Simulation summary

Task: estimate the r2SCAN+rVV10 result for orthorhombic V2NbKO8 (space group #63).
Answer: formation energy -2.6 eV per atom

Task: estimate the HSE06 result for MgSiP2 (space group Pna21).
Answer: calculated smallest direct gap 2.693 eV
In experiments on MgSiP2 (chalcopyrite, I-42d), the band gap is 2.03 eV (298 K, pseudodirect, E perpendicular to c, photoconductivity).